Simulation summary

r²SCAN predicts that Ni2Pd4As3 [Amm2] has a total magnetic moment per formula unit of 0.00 μB. r²SCAN+rVV10 predicts that Cs$_2$Te$_2$ [Pbam, #55] has a net magnetic moment of 0.00 μB per formula unit. r²SCAN gives Rb$_2$Ba$_4$Si$_2$O$_9$ [I4/m, #87] a magnetic moment of 0.00 μB/formula unit. r²SCAN predicts that Hf5Ir3C [P63/mcm] has a net moment per formula unit of 0.00 μB. GGA-PBEsol predicts that Sc2CoIn [P4/mmm] has a net magnetic moment of 0.49 μB/formula unit. r²SCAN predicts that Fe$_3$Pd$_4$Cu [P4/mmm, #123] has a magnetic moment of 10.77 μB/formula unit. r²SCAN+rVV10 gives ThSnBr$_6$ [P-6, #174] a total spin moment of 0.00 μB/formula unit. r²SCAN predicts that V$_3$Si [P4$_2$/n, #86] has a magnetic moment of 0.00 μB per formula unit. r²SCAN predicts that GdRu2 [P63/mmc] has a total magnetic moment of 6.2 μB/formula unit. HSE06 gives LaIrCoO$_6$ [P312, #149] (remark: other calculations of this phase find no net moment) a total magnetic moment of 3.00 μB/formula unit. r²SCAN gives Mo5SiB2 [I4/mcm] a magnetic moment of 0.00 μB per formula unit. optB86b-vdW gives CsLiO [Cmce] a net magnetic moment of 0.00 μB per formula unit. GGA-PBEsol gives Fe3Co8Pd2 [C2/m] (remark: another spin order may be lower) a total magnetic moment of 21.71 μB/formula unit. r²SCAN gives Pa2NiIn4Te2 [I-4m2] a net moment per formula unit of 0.00 μB. r²SCAN gives Zn$_4$SiN$_4$ [Pbca, #61] a total spin moment of 0.00 μB/formula unit. HSE06 gives MnSn$_4$Se$_5$ [I4, #79] (remark: other calculations of this phase find no net moment) a magnetic moment of 5.0 μB per formula unit. r²SCANh predicts that CaBe$_{15}$Se$_8$S$_8$ [Fmm2, #42] has a magnetic moment of 0.00 μB per formula unit. r²SCAN+rVV10 predicts that Au$_2$Sc$_2$SnS$_4$ [P3m1, #156] has a total magnetic moment per formula unit of 0.00 μB. r²SCAN predicts that Fe4Zn9 [I-43m] has a net moment of 10.42 μB/formula unit. HSE06 predicts that Y$_8$Sc$_{18}$GaN$_{27}$ [P3m1, #156] has a net magnetic moment of 0.00 μB/formula unit. r²SCAN gives LaMnGa$_2$ [P4/mmm, #123] (remark: another spin order may be lower) a total spin moment per formula unit of 3.54 μB. r²SCAN gives CaLa$_2$YCo [P4/mmm, #123] a magnetic moment of 0.00 μB/formula unit. r²SCAN+rVV10 predicts that InGaSbAs [P3m1, #156] has a net moment per formula unit of 0.00 μB. r²SCAN predicts that Na$_3$Al$_5$Se$_8$ [P422, #89] has a magnetic moment of 0.00 μB per formula unit.